Simulation summary

Calculations on scandium metaphosphate in Cc with r²SCAN yield an average net Bader charge per Sc atom of 2.26 e, an average net Bader charge per P atom of 3.91 e and an average net Bader charge per O atom of -1.55 e.
Calculations on CsRb2RuCl6 in R-3m with r2SCAN+rVV10 yield an energy above the convex hull of 63 meV/atom, an atomisation energy per atom of 3.41 eV atom⁻¹ and a calculated density of 2.94 g/cm³.
With r2SCAN+rVV10, we obtain for Y$_{5}$Te$_{8}$(31$\bar{1}$) surface in C2/m an E$_{surf}$ of 0.49 J/m^2.
Calculations on CaTiIrAl in F$\bar{4}$3m with r²SCAN yield a formation energy from the elements of -0.49 eV atom⁻¹.
Calculations on C$_{14}$H$_{10}$BrN$_{3}$ in Cc with r2SCAN+rVV10 yield a V$_{zz}$ at the Br nucleus of 73.6 ×10²¹ V/m², an electric field gradient asymmetry η at the bromine nucleus of 0.06, a magnitude of the Br quadrupole coupling constant of 549 MHz and a highest pure quadrupole resonance frequency of bromine of 275 MHz.
With r2SCAN+rVV10, we obtain for Cs$_{5}$ThSe$_{4}$ in C2/m a total spin moment (SOC included) of 0.76 μB per formula unit.
Calculations on $\mathrm{Sn_{Sr}}$ in Sr$_{6}$SnO$_{8}$ in Fm$\bar{3}$m with r2SCAN with HSE06 band edges (remark: further charges may be stable) yield a ZPL position for hole capture by a center of charge 0 of 2.17 eV, a relaxation energy for hole capture in charge state 0 of 0.99 eV, an average phonon energy for hole capture in charge state 0 of 47 meV, a classical activation barrier to radiationless hole capture at a centre of charge 0 of 0.35 eV, a PL band maximum ħω_max for radiative capture of a VBM hole in charge state 0 of 1.18 eV and a FWHM at 300 K of the luminescence from hole capture by a centre of charge 0 of 0.60 eV.
With r2SCAN+D3(BJ), we obtain for C12H18Cd2Cl4N6Se2 in P-1 (remark: doubtful) a direction-averaged hole mass m$_{h}$ (harmonic mean) of 2.972 m₀.